- N4YZr5 (C2/m), neutral V_N: r²SCAN vacancy-induced Δμ_tot 0.00 Bohr magnetons
- AlLiNi3O5 (C2/m), neutral V_O: r2SCAN+U vacancy-induced Δμ_tot 0.00 Bohr magnetons
- Bi2GeS4 (R-3m), neutral V_S: HSE06+D3 vacancy-induced Δμ_tot 0.00 Bohr magnetons
- Au2Ca6Si9 (Fmmm), neutral V_Ca: r²SCAN vacancy-induced Δμ_tot 0.00 Bohr magnetons
- BaPt (P63/mmc), neutral V_Ba: r²SCAN vacancy-induced Δμ_tot 0.00 Bohr magnetons
- CaIr4Zn8 (I4/mmm), neutral Zn vacancy: r²SCAN vacancy-induced Δμ_tot 0.00 Bohr magnetons
- Ca4N4Si (P21/c), neutral V_Si: r²SCAN vacancy-induced Δμ_tot 2 Bohr magnetons
- O5SiV2 (Fddd), neutral v_V: r2SCAN+U vacancy-induced Δμ_tot 1 Bohr magnetons